1. La5Sn2 (space group C2/c): r²SCAN resistivity times mean free path along worst axis 37.0 ×10⁻¹⁶ Ω m²
2. SmKF$_4$ (space group Pnma, No. 62): r²SCAN nearest neighbours (Sm–F) 2.26 Å, nearest neighbours (K–F) 2.58 Å